Simulation summary

- BiSiTe3 [P-31m], interstitial H, in the growth that favours it most: r2SCAN+rVV10 with HSE06 band edges formation energy with Fermi level in mid gap 1.45 eV